First-principles data

In$_{5}$N$_{3}$Sb$_{2}$ (space group R3m) was studied in r2SCAN meta-GGA, where its volume of the unit cell (hexagonal axes, Z = 3) equals 640.6 Å³.
Within GFN1-xTB (tight binding), Ge3C (space group Cm) is found to have a volume of the unit cell (Z = 4) of 292.3 Å³.
Within DFT (PBE), corundum-type In$_{2}$O$_{3}$ is found to have a unit-cell volume (hexagonal axes) of 395.2 Å³ and a number of formula units Z of 6.
Ti3Zn2Sn (space group P4/mmm) was studied in HSEsol, where its volume of the conventional unit cell equals 96.64 Å³, its number of formula units Z equals 1 and its volume per atom equals 16.11 Å³.